- Co1 Mg5 (P4/mmm, tetragonal): optB88-vdW cell volume (Z = 1) 115.6 Å³
- Ta4GeB (P4/mcc): r2SCAN volume of the unit cell (12 atoms) 181.6 Å³
- YAlGaN3 (Imm2): PBEsol volume of the unit cell 130.4 Å³, number of formula units Z 2
- SbSe2 (C2/m): r2SCAN+rVV10 conventional cell volume 326.4 Å³, number of atoms in the cell 12, volume per atom 27.20 Å³
- Be1 Ge2 N4 Zn1 (I-4, tetragonal): PET-MAD-S 1.6+D3(BJ) (machine-learned potential) unit-cell volume (Z = 2) 161.9 Å³, volume per atom 10.12 Å³
- Ba1 Mg2 O3 (P-3m1, trigonal): r2SCAN volume of the unit cell 76.32 Å³, number of formula units Z 1, volume per atom 12.72 Å³
- Ga1 O6 Sc1 Y2 (R3, rhombohedral): r2SCAN volume of the conventional unit cell (hexagonal axes) 377.2 Å³, number of atoms in the cell 30, volume per atom 12.57 Å³
- Ca6 Ge1 N2 Si1 (Fm-3m, cubic): PET-OMat-S (machine-learned potential) unit cell volume 892.5 Å³, number of formula units Z 4
- Sm3Au3Bi4 (I-43d): r2SCAN+rVV10 unit cell volume 1041 Å³, number of formula units Z 4
- In6 Pd5 Pt1 (Cmmm, orthorhombic): r2SCAN volume of the conventional unit cell 419.8 Å³, number of formula units Z 2, volume per atom 17.49 Å³
- Ga3 O6 Sc1 (R3, rhombohedral): WC conventional cell volume (hexagonal axes) 310.6 Å³, number of formula units Z 3
- La5Ag4Zn (P4/mmm): PBEsol unit cell volume (Z = 1) 261.3 Å³
- In1 Ni1 Sn1 (F-43m, cubic): PET-OMat-S (machine-learned potential) cell volume V 242.1 Å³, number of formula units Z 4
- Cd1 S2 Zn1 (R3m, rhombohedral): PET-OMat-S (machine-learned potential) unit cell volume (hexagonal axes) 277.1 Å³, number of formula units Z 3
- Cr2 O8 Ta1 W1 (Imm2, orthorhombic): r2SCAN unit cell volume 257.5 Å³, number of formula units Z 2
- F7 Fr3 Ni2 (I4/mmm, tetragonal): r2SCAN+U unit cell volume (24 atoms) 428.4 Å³, volume per atom 17.85 Å³
- O2 Pb1 (I4₁/amd, tetragonal): PBEsol unit-cell volume 193.7 Å³, number of atoms in the cell 12
- Sr2Os3B5 (C2): r2SCAN conventional cell volume (Z = 2) 292.6 Å³
- TiVP (Pnma): r2SCAN unit cell volume 161.4 Å³, number of formula units Z 4
- Cu3Au-type NbIr₃: PBEsol cell volume V 58.51 Å³, number of formula units Z 1
- Ti4 W1 (R-3m, rhombohedral): PET-OMat-S (machine-learned potential) unit cell volume (hexagonal axes) 251.7 Å³, number of formula units Z 3, volume per atom 16.78 Å³
- C₁₉H₃₀I₂N₅Rh (P1, triclinic): r2SCAN+rVV10 volume of the unit cell (57 atoms) 558.6 Å³
- GeCl2F3I (Cmce): rVV10 volume of the conventional unit cell 1284 Å³, number of atoms in the cell 56, volume per atom 22.93 Å³
- L21 YCu₂In: PBE unit-cell volume (Z = 4) 294.9 Å³